Calculated properties

According to r²SCAN+rVV10, orthorhombic Re₂P (Pnma, no. 62) has a cohesive energy E_coh of 6.84 eV per atom.
According to RPA, CsCl-type ScPt (at the r2SCAN geometry) has a cohesive energy E_coh of 6.02 eV per atom.